DFT results

compound	functional	remark	mean Born charge (Al) [e]	mean Born charge (Hf) [e]	mean Born charge (N) [e]	mean Born charge (O) [e]
a-Hf0.53Al0.47O1.28N0.32	r2SCAN+rVV10	a learned potential made the glass	2.93	4.72	-2.83	-2.32